DFT results

Compound; Space group; Method; Result
trigonal Zn2SeS; No. 156; DFT (r2SCAN); "average on-site force constant of Zn 104 N/m; average on-site force constant of Se 153 N/m; average on-site force constant of S 141 N/m"
rhombohedral Ba2AgO2F; No. 166; DFT (r2SCAN); "average on-site force constant of Ag 155 N/m; average on-site force constant of Ba 102 N/m; average on-site force constant of O 133 N/m; average on-site force constant of F 29 N/m"
monoclinic Na2MnSiO4; No. 7; r²SCAN+U; "average on-site force constant of Na 66 N/m; average on-site force constant of Mn 182 N/m; average on-site force constant of Si 711 N/m; average on-site force constant of O 267 N/m"
monoclinic BiSbTe3; No. 10; r²SCAN+rVV10; "average on-site force constant of Bi 72 N/m; average on-site force constant of Sb 66 N/m; average on-site force constant of Te 66 N/m"